compound & space group & functional & result \\
\hline
ordered In₀.₈₇₅Al₀.₁₂₅As & F4̄3m & r2SCAN+rVV10 & volume of the conventional unit cell (64 atoms) 1752 Å³ \\
ordered PbSn₂Te₁.₅Se₁.₅ & C2/m & DFT (r2SCAN) & volume of the conventional unit cell (24 atoms) 734.5 Å³; volume per atom 30.60 Å³ \\
Ge₂LaTi & Cmcm & DFT (PBEsol) & volume of the conventional unit cell (Z = 4) 336.1 Å³; volume per atom 21.01 Å³ \\
As₂PbSn & R3m & BEEF-vdW & volume of the conventional unit cell (hexagonal axes) 326.4 Å³; number of atoms in the cell 12 \\